First-principles data

r²SCAN predicts that Ni₃Te₂ (space group P2₁/m) has a magnetic moment per formula unit of 0.00 μB.
r²SCAN gives TaPtCu (space group Ama2) a magnetic moment per formula unit of 0.00 μB.
HSE06 predicts that Co2Fe3Ni3 (space group P4mm) (remark: another spin order may be lower) has a magnetic moment per formula unit of 15.10 μB.
HSE06 predicts that In₃Ru₂Mn (space group P4/mmm) (remark: another spin order may be lower) has a magnetic moment per formula unit of 3.84 μB.